First-principles data

Ba₆AgIn₃ (P2₁/m) by DFT-r2SCAN => density of states at the Fermi energy 0.65 per eV per atom
Cs₂SrCuCl₆ (I4/mmm) by r2SCAN+rVV10 => computed bandgap 0.98 eV